Calculated properties

Within HSE06+D3(BJ), CS₂ (space group R-3c, no. 167) is found to have a theoretical bandgap of 3.80 eV.
Within DD-RSH-CAM, V_Se in Ag₂BiSbSe₄ (space group Imma, no. 74) (Wyck. 8h, x/a = 0, y/b = 0.0, z/c = 0.25) is found to have a (0/2+) defect level above the top of the valence band of 0.30 eV and a (0/2+) defect level below the bottom of the conduction band of 0.32 eV.
Within r2SCAN+rVV10, K3Ba2NpS6 (space group C2/m) is found to have a maximum integrated spin magnetization within an atomic sphere of 2.39 μ_B.
Ca₃Mg₂V₃O₁₂ (space group I4₁/acd, no. 142) was studied in r2SCAN+U shifted to the HSE06 gap, where its n(E ⊥ c) at 589 nm equals 2.04 and its n_c(589 nm) equals 2.11.